Simulation summary

Compound; Space group; Theory; Result
Al5N2AsSb2; Imm2; SevenNet-0 (machine-learned potential); unit cell volume (Z = 2) 359.9 Å³
TlAsTe2; Fd-3m; r2SCAN+rVV10; "unit cell volume 1905 Å³; number of atoms in the cell 64; volume per atom 29.77 Å³"
gamma-titanium monohydride; P42/mmc; r²SCAN; unit cell volume (4 atoms) 39.56 Å³
CS14; R-3m; rev-vdW-DF2; unit cell volume (hexagonal axes, 45 atoms) 1126 Å³